GdIr₂GeSi (I4mm) / DFT (r2SCAN) / unit-cell volume 171.0 Å³ / number of atoms in the cell 10 / volume per atom 17.10 Å³
Zn₄SSeTe₂ (R3m) / Stillinger-Weber (force field) / cell volume V (hexagonal axes, 24 atoms) 598.3 Å³
TiTaNbN₃ (C2/m) / PET-MAD-S 1.6 (machine-learned potential) / conventional cell volume 247.1 Å³ / number of atoms in the cell 24
In₇PAs₂Sb₄ (R3m) / PET-OMAD-S (machine-learned potential) / volume of the conventional unit cell (hexagonal axes) 1317 Å³ / number of formula units Z 3
Hf₈Al (I4/mmm) / MACE-MPA-0 (machine-learned potential) / volume of the unit cell (Z = 2) 385.3 Å³
Ni₃Pd (C2/m) / DFT (r2SCAN) / volume of the conventional unit cell (24 atoms) 283.0 Å³
HfZr5Ru4 (P4/mmm) / MACE-MPA-0 (machine-learned potential) / unit cell volume 185.4 Å³ / number of atoms in the cell 10
CuMn₂O₄ (Imma) / DFT (r2SCAN) / volume of the unit cell 287.8 Å³ / number of formula units Z 4
ordered Mg₀.₅Cd₀.₅Te (R3m) / DFT (r2SCAN) / unit cell volume (hexagonal axes, 12 atoms) 414.1 Å³ / volume per atom 34.51 Å³
Cu₁₆CdZn₇Si₈S₃₂ (Cm) / r2SCANh / cell volume V (128 atoms) 2318 Å³ / volume per atom 18.11 Å³
SrV₂PdSe₈ (P3̄) / DFT (PBEsol) / unit-cell volume (12 atoms) 284.5 Å³
YIn₄GaN₆ (Pmc2₁) / DFT (r2SCAN) / unit-cell volume 363.6 Å³ / number of atoms in the cell 24
Nb₂O₅ (Pbam) / MACE-MPA-0 (machine-learned potential) / unit-cell volume 248.1 Å³ / number of formula units Z 2
KCaAlF₆ (Imma) / DFT (r2SCAN) / unit-cell volume (36 atoms) 509.0 Å³ / volume per atom 14.14 Å³
Ag₂HgGe (F4̄3m) / revTPSS / volume of the conventional unit cell (16 atoms) 296.0 Å³ / volume per atom 18.50 Å³
TiNbAl2 (Pmmm) / DFT (PBEsol) / cell volume V 64.17 Å³ / number of atoms in the cell 4
Cu₂Ga₅O₂N (Cc) / DFT (r2SCAN) / volume of the unit cell (Z = 16) 2206 Å³
InAl₃BN₅ (Cm) / DFT (PBEsol) / cell volume (20 atoms) 205.3 Å³ / volume per atom 10.27 Å³
In₂BAlSb₄ (P4̄m2) / MACE-MPA-0 (machine-learned potential) / unit-cell volume (8 atoms) 237.5 Å³
KXe34Cl (P-6m2) / rev-vdW-DF2 / cell volume V 2039 Å³ / number of formula units Z 1 / volume per atom 56.64 Å³
EuMnO₃ (Pnma) / optB86b-vdW / volume of the unit cell 221.4 Å³ / number of formula units Z 4 / volume per atom 11.07 Å³
BiMgSiBO₆ (P2₁/c) / hybrid DFT (HSE06) / volume of the conventional unit cell 418.8 Å³ / number of formula units Z 4
KCuO (Cmcm) / HSE03 / cell volume V 264.2 Å³ / number of atoms in the cell 12 / volume per atom 22.02 Å³
Ta₃Pd₂ (I4/mmm) / hybrid DFT (HSE06) / unit cell volume (10 atoms) 167.0 Å³ / volume per atom 16.70 Å³
YGe (P2₁/m) / DFT (PBEsol) / unit-cell volume 88.09 Å³ / number of atoms in the cell 4
SnO₂ (Fd3̄m) / revPBE / cell volume V 714.9 Å³ / number of atoms in the cell 24 / volume per atom 29.79 Å³
Bi₂Se₃ (R3̄c) / DFT (PBEsol) / unit cell volume (hexagonal axes) 923.1 Å³ / number of atoms in the cell 30
TlIn2PaSe4 (P2/m) / r2SCAN+rVV10 / unit cell volume 230.3 Å³ / number of atoms in the cell 8
Sc₂CoGe₂ (C2/m) / DFT (r2SCAN) / cell volume (Z = 4) 339.6 Å³
Li3In (I4/mmm) / DFT (r2SCAN) / volume of the unit cell (8 atoms) 148.3 Å³
PdF2-type NiF₂ (Pa3̄) / DFT (PBEsol) / volume of the unit cell 119.1 Å³ / number of formula units Z 4 / volume per atom 9.929 Å³
Al₃O₃N (Pnma) / DFT (r2SCAN) / volume of the unit cell 254.0 Å³ / number of formula units Z 4 / volume per atom 9.070 Å³